First-principles data

When barium rhodium silver germanide (BaRhAgGe) (P4/nmm) is calculated with DFT (r2SCAN), the Rh–Ge nearest-neighbor distance is 2.43 angstrom, the nearest-neighbour spacing d(Ag–Ag) is 2.91 angstrom and the Ba–Ge nearest-neighbor distance is 3.39 angstrom.
We ran DFT (r2SCAN) on Sr3UN4 (P2/c) and found that its U–N nearest-neighbor distance is 2.16 angstrom and its Sr–N nearest-neighbor distance is 2.53 angstrom.
When cesium lead tin sulfide (Cs2PbSn2S4) (C2/m) is calculated with r2SCAN+rVV10, the Sn–S nearest-neighbor distance is 2.50 angstrom, the Pb–S nearest-neighbor distance is 2.95 angstrom and the Cs–S nearest-neighbor distance is 3.38 angstrom.
When primitive tetragonal DyRh4B4 is calculated with DFT (r2SCAN), the nearest-neighbour spacing d(B–B) is 1.80 angstrom, the Rh–B nearest-neighbor distance is 2.19 angstrom and the Dy–Rh nearest-neighbor distance is 2.94 angstrom.
When Mg6GaSn5 (P2/m) is calculated with DFT (r2SCAN), the Mg–Ga nearest-neighbor distance is 3.06 angstrom and the Mg–Sn nearest-neighbor distance is 3.09 angstrom.
When intermetallic YSc2Mg (I4/mmm) is calculated with DFT (r2SCAN), the Y–Mg nearest-neighbor distance is 3.26 angstrom and the nearest-neighbour spacing d(Sc–Sc) is 3.27 angstrom.
When neodymium bismuth iodide (NdBiI6) (C2) is calculated with r2SCAN+rVV10, the Bi–I nearest-neighbor distance is 3.08 angstrom and the Nd–I nearest-neighbor distance is 3.12 angstrom.
We ran DFT (r2SCAN) on intermetallic Ti5MoPd4 (P4/mmm) and found that its Ti–Pd nearest-neighbor distance is 2.70 angstrom and its Ti–Mo nearest-neighbor distance is 2.71 angstrom.
When strontium yttrium palladium selenide (SrYPdSe3) (Cmcm) is calculated with DFT (r2SCAN), the Pd–Se nearest-neighbor distance is 2.51 angstrom, the Y–Se nearest-neighbor distance is 2.89 angstrom and the Sr–Se nearest-neighbor distance is 3.13 angstrom.
When barium zinc fluoride (BaZnF4) (I4_1/a) is calculated with DFT (r2SCAN), the Zn–F nearest-neighbor distance is 1.91 angstrom and the Ba–F nearest-neighbor distance is 2.66 angstrom.
We ran DFT (r2SCAN) on intermetallic Ca5Ga6 (Cmmm) and found that its nearest-neighbour spacing d(Ga–Ga) is 2.46 angstrom and its Ca–Ga nearest-neighbor distance is 3.12 angstrom.
We ran DFT (r2SCAN) on Ta3SiN (Cmcm) and found that its Ta–N nearest-neighbor distance is 2.11 angstrom and its Ta–Si nearest-neighbor distance is 2.56 angstrom.